C14 Laves phase ThMn₂ (P6₃/mmc) / r2SCAN / Th 6d PDOS at EF (states/eV/Th atom) 0.77 / Th 5f PDOS at EF (states/eV/Th atom) 0.38 / Mn 3d PDOS at EF (states/eV/Mn atom) 0.52
Sc2RuSn (F-43m) / r2SCAN / E_f -0.55 eV per atom
BaSr₂SbN (P6₃/mmc), (10-10) surface / r2SCAN / surface formation energy 0.67 J/m^2
Rb₂UWSb₂O₁₂ (P2) / r2SCAN / bulk modulus B0 50 GPa
Cs₁₀Nb₂Pb₅Sn₄S₈ (Cm) / r²SCAN+rVV10 / E_f -0.89 eV per atom
IrBr₃ (C2/m), conduction electrons / HSE06 with spin–orbit coupling / absolute Seebeck coefficient S(T = 600 K) at doping level N = 1e+18 cm⁻³ -773 μV K⁻¹ / absolute Seebeck coefficient S(T = 600 K) at doping level N = 1e+19 cm⁻³ -574 μV K⁻¹ / absolute Seebeck coefficient S(T = 600 K) at doping level N = 1e+20 cm⁻³ -377 μV K⁻¹ / absolute Seebeck coefficient S(T = 600 K) at doping level N = 1e+21 cm⁻³ -189 μV K⁻¹
TaVI₆ (P-31m) / r²SCAN+U+rVV10 / average Bader charge of Ta 1.66 e / average Bader charge of V 1.22 e / average Bader charge of I -0.48 e
CsKPdGe₂ (P-6m2) / LDA / bulk modulus B0 22 GPa
HgZnS2 (R3m) / r2SCAN / E_hull 53 meV atom⁻¹ / cohesive energy 2.52 eV per atom / calculated density 6.06 g/cm^3 / formation energy E_f calculated with spin–orbit coupling (SOC) -0.567 eV per atom
Sc₄AlGeN₂ (P-6m2) / r2SCAN / g(EF) 0.43 per eV per atom
RbBiBe₂Cl₈ (R-3) / HSE06 / calculated energy band gap 4.55 eV
full-Heusler Fe₂TiGe / r2SCAN / Fe RMS displacement per axis at 0 K 0.036 Å / Ti RMS displacement per axis at 0 K 0.037 Å / Ge RMS displacement per axis at 0 K 0.035 Å
alpha-Zn₂V₂O₇, zinc-on-vanadium antisite defect (Zn(V)) / HSE06 / ε(+2/+1) − Ev 1.64 eV / Ec − ε(+2/+1) 2.39 eV / ε(+1/0) − Ev 1.83 eV / Ec − ε(+1/0) 2.21 eV / ε(0/-1) − Ev 2.34 eV / Ec − ε(0/-1) 1.70 eV
CoNiGeSi (Pm), under biaxial strain of +0.5% in the (001) plane / LDA / average DOS within approximately ±0.2 eV of the Fermi level 0.352 states/eV per atom
BiIn₂Se₄ (P4/nnc), hydrogen in an interstitial position (Hᵢ) / r²SCAN+rVV10 with HSE06 band edges / N_unpaired (q = +1) 0.00 / N_unpaired (q = 0) 1 / N_unpaired (q = -1) 0.00
Fm-3m ErSb(100) on Pm-3m RbGeI3(110) / r²SCAN+rVV10 / shortest film–substrate distance 2.76 Å / potential step due to the interface dipole -0.33 eV
BaPd6Ge4 (P-6m2), Ga substituting for Ge (9-fold site), 1 in 12 / HSE06 / average DOS within approximately ±0.4 eV of the Fermi level 0.327 states/eV per atom
Cu₂InSnSe₄ (I-42m) / r²SCAN+rVV10 / T_vis of a 10 nm film 55 % / width of the hyperbolic region 0.22 eV / average imaginary part of the interband relative permittivity (800–2500 nm) 4.8
Ca₄MgS₅ (Immm) / revTPSS / calculated energy band gap 2.56 eV
Bi₂Se₂S (Pnma), sulfur self-interstitial (Sᵢ) / r²SCAN+rVV10 with HSE06 band edges / ZPL position for hole capture by a center of charge +1 0.87 eV / classical barrier height Eb for nonradiative h⁺ capture at q = +1 0.05 eV
Ta₂Nb₃Ru₃ (R3m) / r2SCAN / Drude plasma energy ħΩ_p 4.16 eV / RMS Fermi velocity 5.45 ×10⁵ m/s / resistivity–mean free path product (ρλ) 16.7 ×10⁻¹⁶ Ω m² / minimum plasma frequency 3.64 eV / Drude plasma energy (maximum over directions) 4.39 eV / resistivity scaling figure of merit ρλ for the best axis 14.6 ×10⁻¹⁶ Ω m²
MgAl2HfO6 (R3) / HSE06 / softest optical mode frequency at q = 0 (negative if unstable) 202.2 1/cm
AgPtF₆ (C2/c) / r2SCAN (remark: has imaginary modes; without LO-TO splitting) / ω_max(Γ) 590 1/cm
Cu₂GeTe₃ (Pm) / r²SCAN+rVV10 / width of the photon-energy interval showing hyperbolic behaviour 0.00 eV / chroma C* 9 / CIELAB L* 60 / a* value 5 / yellowness (b*) -8 / plasma energy (minimum over polarisation directions) 1.70 eV
Au2HfGa (I4/mmm) / r2SCAN / density of states at the Fermi level with spin-orbit coupling 0.43 per eV per atom
LiLaZn2H8 (P-3) / r2SCAN / E_hull 41 meV atom⁻¹ / cohesive energy 2.54 eV per atom / calculated density 3.60 g/cm^3
tetragonal MoO₂, under biaxial strain of +1.5% in the (110) plane, other dimensions fixed / HSE06 / average DOS within approximately ±0.2 eV of the Fermi level 0.081 states/eV per atom / spin polarization near the Fermi level 100 % / maximum local spin moment 1.433 Bohr magnetons
K₂Ge₃Cl₈ (C2/m) / r²SCAN with spin–orbit coupling / r2SCAN Eg w/ SOC 3.30 eV
LaPd4CuGa2 (R-3m) / r2SCAN / first-neighbor distance r(Pd–Cu) 2.52 Å / first-neighbor distance r(Pd–Ga) 2.57 Å / first-neighbor distance r(La–Pd) 3.10 Å
LiCaTiTaO6 (P42/n) / r2SCAN / bulk modulus B0 163 GPa
Pb₂Cu(OH)₂Cl₃ (I4₁/acd) / r²SCAN shifted to the HSE06 gap with spin–orbit coupling / refractive index in the long-wavelength limit 2.05 / ion-clamped dielectric constant 4.20 / RI at 589 nm 2.13 / static electronic birefringence 0.008 / birefringence (λ = 589 nm) 0.012 / Abbe no. 17
C18H18N8Pd (P-1) / r²SCAN with spin–orbit coupling / spin-splitting energy ΔE (VB) 0.00 meV / α (VB spin splitting) 0.00 eV Å / SOC-induced conduction-band spin splitting 0.00 meV / conduction-band spin-splitting coefficient α 0.00 eV Å